Formula, Space group, Case, Method, Thermoelectric power (TEP) at 600 K with doping of 1e+18 per cubic centimetre [uV/K], Thermoelectric power (TEP) at 600 K with doping of 1e+19 per cubic centimetre [uV/K], Thermoelectric power (TEP) at 600 K with doping of 1e+20 per cubic centimetre [uV/K], Thermoelectric power (TEP) at 600 K with doping of 1e+21 per cubic centimetre [uV/K]
hexagonal YF3, "P63/m, #176", valence-band holes, HSE06 with spin–orbit coupling, 807, 609, 411, 221
monoclinic Sr2CaMgSe4, "P2/m, #10", electrons in the conduction band, HSE06 with spin–orbit coupling, -570, -374, -193, -65